Q: What does r²SCAN+rVV10 give for CaZn$_2$MnN$_{16}$H$_{32}$Cl$_8$ [P2/m, No. 10]?
A: The crystal density is 2.19 g/cc and the decomposition energy (negative if stable) is 155 meV per atom.

Q: What does r2SCAN meta-GGA give for BeMn$_2$O$_3$ [Imm2, No. 44] (remark: not the ground state)?
A: The crystal density is 4.245 g/cc, the mean distance to the closest neighbouring atom is 1.794 Å, the unit-cell parameter a is 3.053 Å, the lattice constant b is 9.480 Å, the c-axis length is 4.511 Å and the average distance from the Mn site to its 4 nearest neighbors is 2.048 Å.

Q: What does r²SCAN+rVV10 give for In2TeSe [P-6m2]?
A: The crystal density is 5.58 g/cc, the decomposition energy (negative if stable) is 19 meV per atom and the cohesive energy of the solid is 3.15 eV/atom.

Task: estimate the r2SCAN meta-GGA result for ZnO [F-43m] (no spin).
Answer: crystal density 5.73 g/cc and cohesive energy of the solid 3.78 eV/atom
In experiments on ZnO (P63mc), the density is 5.61 g/cm³ (theoretical density) and the cohesive energy is 728.18 kJ/mol, or 3.7735 eV per atom (atomisation enthalpy at 298 K).

Q: What does r2SCAN meta-GGA give for TiRu$_2$O$_6$ [P4$_2$/mnm, No. 136]?
A: The crystal density is 6.05 g/cc, the decomposition energy (negative if stable) is 41 meV per atom and the cohesive energy of the solid is 5.68 eV/atom.

Task: estimate the r²SCAN+rVV10 result for amorphous IZO (In:Zn = 61:39) (remark: a learned potential made the glass).
Answer: volumetric mass density 6.49 g/cc

Task: estimate the r2SCAN meta-GGA result for Y$_4$CuZn$_3$ [Im$\bar{3}$m, No. 229].
Answer: crystal density 5.76 g/cc, decomposition energy (negative if stable) 14 meV per atom, cohesive energy of the solid 3.43 eV/atom and density of states at the Fermi energy 0.77 per eV per atom

Q: What does r2SCAN meta-GGA give for akimotoite (MgSiO3) [R-3]?
A: The crystal density is 3.80 g/cc, the decomposition energy (negative if stable) is 109 meV per atom and the cohesive energy of the solid is 5.94 eV/atom.
Experimentally, MgSiO3 (R-3) has a density of 3.81 g/cm³ (ilmenite, from X-ray cell).

Q: What does r2SCAN meta-GGA give for Zr$_3$SnO$_8$ [P1, No. 1]?
A: The crystal density is 6.07 g/cc and the cohesive energy of the solid is 6.83 eV/atom.

Q: What does r2SCAN meta-GGA give for HfZr$_2$N$_4$ [Pnma, No. 62]?
A: The crystal density is 8.44 g/cc, the decomposition energy (negative if stable) is 98 meV per atom and the cohesive energy of the solid is 7.00 eV/atom.

Q: What does r2SCAN meta-GGA give for Ga$_7$NSb$_6$ [I$\bar{4}$m2, No. 119]?
A: The crystal density is 5.683 g/cc, the mean distance to the closest neighbouring atom is 2.536 Å, the unit-cell parameter a is 4.188 Å, the c-axis length is 41.07 Å and the average distance from the Sb site to its 4 nearest neighbors is 2.621 Å.

Task: estimate the r²SCAN+U result for Sr$_2$MnNbO$_6$ [I4/m, No. 87].
Answer: crystal density 5.57 g/cc and decomposition energy (negative if stable) -27 meV per atom

Q: What does r2SCAN meta-GGA give for alpha-MnTe [P6$_3$/mmc, No. 194]?
A: The crystal density is 6.19 g/cc, the decomposition energy (negative if stable) is 48 meV per atom and the cohesive energy of the solid is 3.31 eV/atom.
Experimentally, it has a density of 6 g/cm³ (hexagonal, 298 K) and a cohesive energy of 585 kJ/mol (heats of formation).

Task: estimate the r²SCAN+rVV10 result for amorphous Hf-Si-O (cation ratio Hf:Si = 59:41) (remark: a learned potential made the glass).
Answer: volumetric mass density 6.31 g/cc

Task: estimate the r²SCAN+rVV10 result for CdPtTeO6 [P-31c].
Answer: crystal density 7.91 g/cc, decomposition energy (negative if stable) -43 meV per atom and cohesive energy of the solid 4.10 eV/atom

Q: What does r2SCAN meta-GGA give for Sc4SeS5 [C2/m]?
A: The crystal density is 3.14 g/cc, the decomposition energy (negative if stable) is 95 meV per atom and the cohesive energy of the solid is 5.39 eV/atom.

Q: What does r2SCAN meta-GGA give for CuO [P3m1, No. 156] (remark: doubtful: a missing or small moment may come from starting with too little spin, or none)?
A: The crystal density is 5.949 g/cc, the mean distance to the closest neighbouring atom is 1.912 Å, the unit-cell parameter a is 3.111 Å and the average distance from the Cu site to its 4 nearest neighbors is 1.934 Å.
As measured, CuO (tenorite, C2/c) has a density of 6450 kg/m³.

Q: What does r²SCAN+rVV10 give for GeSe2 [P42/nmc]?
A: The crystal density is 4.98 g/cc, the decomposition energy (negative if stable) is 26 meV per atom and the cohesive energy of the solid is 3.41 eV/atom.
Measurements on GeSe2 (orthorhombic) find a density of 4.345 g/cm³. Measurements on GeSe2 (phase not stated) find a cohesive energy of 3.14 eV per atom (heats of formation).

Task: estimate the r2SCAN meta-GGA result for InBPSb [R3m, No. 160].
Answer: crystal density 5.357 g/cc, mean distance to the closest neighbouring atom 2.278 Å, unit-cell parameter a 3.520 Å, c-axis length 48.25 Å and average distance from the B site to its 4 nearest neighbors 2.148 Å

Q: What does r²SCAN+rVV10 give for SbS [P2$_1$/c, No. 14]?
A: The crystal density is 4.40 g/cc, the decomposition energy (negative if stable) is 43 meV per atom and the cohesive energy of the solid is 3.16 eV/atom.

Task: estimate the a learned potential result for amorphous La52Al36Si12 oxide.
Answer: density (d) 4.826 g/cc, number density n 67.458 atoms/nm³ and mean coordination number (CN) of cations 5.612

Q: What does r²SCAN+rVV10 give for amorphous Zn41Sn25W20Ga14 oxide (remark: a learned potential made the glass)?
A: The mass per unit volume is 6.097 g/cc, the modulus of elasticity in tension is 84.633 GPa, the cation coordination number (mean) is 4.927, the average bond length d$_{avg}$ is 1.967 Å and the energy of formation from the elements is -1.865 eV/atom.

Q: What does r²SCAN+rVV10 give for amorphous Si83Ba17 oxide (remark: a learned potential made the glass)?
A: The mass per unit volume is 2.926 g/cc, the modulus of elasticity in tension is 53.363 GPa, the cation coordination number (mean) is 4.529, the average bond length d$_{avg}$ is 1.957 Å and the energy of formation from the elements is -3.041 eV/atom.

Task: estimate the r²SCAN+rVV10 result for amorphous Y/Sc-doped Al$_2$O$_3$ (12 cation % Y and 8 cation % Sc) (remark: a learned potential made the glass).
Answer: mass per unit volume 3.588 g/cc, modulus of elasticity in tension 146.812 GPa, cation coordination number (mean) 5.017, average bond length d$_{avg}$ 1.928 Å and energy of formation from the elements -3.351 eV/atom

Task: estimate the r2SCAN meta-GGA result for YMn₂GeSi [I4mm].
Answer: crystal density 5.72 g/cc, decomposition energy (negative if stable) 4 meV per atom, cohesive energy of the solid 4.43 eV/atom and density of states at the Fermi energy 0.69 per eV per atom

Task: estimate the r2SCAN meta-GGA result for Sn$_7$Se$_5$Te$_2$ [R$\bar{3}$m, No. 166].
Answer: crystal density 6.139 g/cc, mean distance to the closest neighbouring atom 3.047 Å, unit-cell parameter a 4.330 Å, c-axis length 74.02 Å and average distance from the Sn site to its 6 nearest neighbors 3.060 Å

Task: estimate the r²SCAN+rVV10 result for amorphous Hf66Zr34 oxynitride with 49% N (remark: a learned potential made the glass).
Answer: mass per unit volume 8.535 g/cc, modulus of elasticity in tension 162.363 GPa, cation coordination number (mean) 5.895, average bond length d$_{avg}$ 2.144 Å and energy of formation from the elements -2.694 eV/atom

Task: estimate the r2SCAN meta-GGA result for Ni$_3$Pt$_5$Si$_4$ [C2, No. 5].
Answer: crystal density 12.26 g/cc, mean distance to the closest neighbouring atom 2.359 Å, unit-cell parameter a 7.737 Å, lattice constant b 11.37 Å, c-axis length 5.467 Å and ∠(a, c) of the conventional cell 134.6 degrees

Q: What does r²SCAN+U+rVV10 give for CoSnWO$_6$ [P$\bar{3}$1c, No. 163]?
A: The crystal density is 7.63 g/cc and the decomposition energy (negative if stable) is 82 meV per atom.

Q: What does r²SCAN+rVV10 give for amorphous germanium lead oxide (Ge$_{0.5}$Pb$_{0.5}$O$_{1.5}$) (remark: a learned potential made the glass)?
A: The volumetric mass density is 6.56 g/cc.

Q: What does r²SCAN+rVV10 give for TiMn$_3$RuP$_4$ [Pnma, No. 62]?
A: The crystal density is 5.65 g/cc, the cohesive energy of the solid is 4.73 eV/atom and the density of states at the Fermi energy is 0.372 per eV per atom.

Q: What does r2SCAN meta-GGA give for Sc2Ru3RhAl4 [P4/mmm]?
A: The crystal density is 6.76 g/cc, the decomposition energy (negative if stable) is 15 meV per atom, the cohesive energy of the solid is 5.48 eV/atom and the density of states at the Fermi energy is 0.47 per eV per atom.